formula  space group  functional  result
Ca2PdPt3Si4  P-4m2  r2SCAN  heat of formation -0.98 eV/atom
Ge₄ScTi  No. 38  r2SCAN  Sc 3d PDOS at E_F (states/eV/Sc atom) 0.45; Ti 3d PDOS at E_F (states/eV/Ti atom) 0.64; Ge 4s PDOS at E_F (states/eV/Ge atom) 0.019; Ge 4p PDOS at E_F (states/eV/Ge atom) 0.15